r²SCAN+rVV10 predicts that monoclinic Ge3As2P (C2/m, no. 12) has an E_hull of 1 meV per atom, a cohesive energy of 3.68 eV per atom and a density ρ of 4.83 g/cm^3.
r²SCAN predicts that cubic Ti13Re3Pt16N6 (Pm-3m, no. 221) (no spin) has a heat of formation of -1.1 eV per atom.
HSE gives monoclinic Li5AgO4 (C2/m, no. 12) (remark: doubtful: it includes the strain energy of another functional's geometry) a heat of formation of -1.5 eV per atom.
r²SCAN gives the neutral point defect V(Si) in orthorhombic Rh3Si4 (Pnma, no. 62) (site 4c at 0.45 0.25 0.98, Si-rich) a formation energy before geometry optimization of 2.18 eV and a net moment change of 0.0 μ_B.